Q: What does SevenNet-0 (machine-learned potential) give for the (100) surface of Ni4Cu3Al [I4/mmm] (7.2 Å film)?
A: The surface energy σ is 1.77 J m⁻².

Task: estimate the PET-OMat-S (machine-learned potential) result for the (101) surface of Ti2Co2Cu [P4/mbm] (10.5 Å film).
Answer: surface energy σ 1.94 J m⁻²

Q: What does r2SCAN+rVV10 give for the (010) facet of Br18Cs6InPb5 [No. 1]?
A: The surface energy σ is 0.23 J m⁻².

Task: estimate the hybrid DFT (HSE06) result for the (001) surface of K2HgCl4 [C2/m] (13.8 Å film).
Answer: surface energy σ 0.09 J m⁻²

Task: estimate the DFT (r2SCAN) result for the (210) facet of O7Ta2Zn2 [No. 227].
Answer: surface energy σ 0.70 J m⁻²

Q: What does DFT (r2SCAN) give for the (10-11) facet of HgLi2 [No. 180]?
A: The surface energy σ is 0.57 J m⁻².

Task: estimate the DFT (r2SCAN) result for the (100) facet of CuFNaO4S [No. 15] (O-terminated, with O and NaCuSF beneath).
Answer: surface energy σ 0.19 J m⁻²

Q: What does DFT (r2SCAN) give for the (01-15) facet of B7P7Si2 [No. 160]?
A: The surface energy σ is 1.74 J m⁻².

Task: estimate the DFT (r2SCAN) result for the (010) surface of Mn5Fe [Cmmm] (ending in 2 Mn over MnFe).
Answer: surface energy σ 1.68 J m⁻²

Q: What does r2SCAN+rVV10 give for the (001) facet of Ag3CuMg4Sb4 [No. 120]?
A: The surface energy σ is 0.61 J m⁻².

Q: What does r2SCAN+rVV10 give for the (221) facet of Sn3Te4 [No. 221] (remark: perhaps lowered by a distortion)?
A: The surface energy σ is 0.24 J m⁻².

Task: estimate the DFT (r2SCAN) result for the (113) facet of LaMg6Zn2 [No. 123] (remark: perhaps lowered by a distortion).
Answer: surface energy σ 0.89 J m⁻²

Q: What does SevenNet-l3i5 (machine-learned potential) give for the (100) facet of MnPt2Sc [No. 139] (film thickness 6.1 Å)?
A: The surface energy σ is 1.44 J m⁻².

Task: estimate the DFT (r2SCAN) result for the (110) surface of MgIn2SnN4 [Pmn21].
Answer: surface energy σ 1.47 J m⁻²

Task: estimate the DFT (r2SCAN) result for the (11-2) surface of YZr5N4 [C2/m].
Answer: surface energy σ 1.54 J m⁻²

Task: estimate the optB88-vdW result for the (110) facet of Au3Pd7 [No. 12] (film thickness 7.6 Å) (remark: doubtful: it includes the strain energy of another functional's geometry).
Answer: surface energy σ 1.80 J m⁻²